Simulation summary

Within r2SCAN+rVV10, CuCrP2S6 (P21/c) is found to have a layer net moment of 3 μB per formula unit, a layer thickness between outermost nuclei of 3.34 Å, a layer strain when freed of 0.0 %, a layer spacing in the crystal of 6.44 Å and a shortest contact between layers of 3.47 Å.
Within r2SCAN+rVV10, C11H9CeN2O7 (P-1) is found to have a layer net moment of 1 μB per formula unit, a layer thickness between outermost nuclei of 11.71 Å, a layer spacing in the crystal of 8.76 Å and a shortest contact between layers of 1.70 Å.